When RbSbSe₂ (C2/c) is calculated with r2SCANh, the cell volume (16 atoms) is 589.9 Å³.
When CuAl₂Sn₂P₅ (P4̄) is calculated with r2SCAN+rVV10, the cell volume is 1723 Å³, the number of atoms in the cell is 80 and the volume per atom is 21.54 Å³.
When Cs₂HgO₂ (I4/mmm) is calculated with r2SCAN, the cell volume (10 atoms) is 286.1 Å³.
We ran r2SCAN on Zr₃Au₂Al₄ (C2/m) and found that its cell volume is 329.6 Å³, its number of atoms in the cell is 18 and its volume per atom is 18.31 Å³.